DFT results

compound & symmetry & theory & remark & result \\
\hline
MoRu & Pm$\bar{3}$m & PET-OMat-S (machine-learned potential) & - & volume of the unit cell 30.10 Å³; number of atoms in the cell 2 \\
KInTe$_{2}$ & I4/mcm & r2SCAN+rVV10 & - & cell volume 544.8 Å³; number of atoms in the cell 16 \\
Sb$_{2}$OTe$_{2}$ & P4/nmm & PBE+D4 & - & unit cell volume (Z = 2) 262.5 Å³; volume per atom 26.25 Å³ \\
NaAcMg4Zn12N12 & R3 & r2SCANh & - & unit cell volume (hexagonal axes) 1064 Å³; number of atoms in the cell 90 \\
Ne & Fm$\bar{3}$m & r2SCAN+D3(BJ) & doubtful: two programs disagree under rVV10 & conventional cell volume 69.18 Å³; number of atoms in the cell 4 \\
C16 Zr$_{2}$Ni & I4/mcm & DFT-PBEsol & - & cell volume (12 atoms) 212.2 Å³ \\
kagome Fe3Sn2 & R-3m & AM05 & - & cell volume (hexagonal axes) 461.1 Å³; number of formula units Z 6 \\
Li2AuGa & F-43m & DFT-r2SCAN & - & cell volume (Z = 4) 235.0 Å³ \\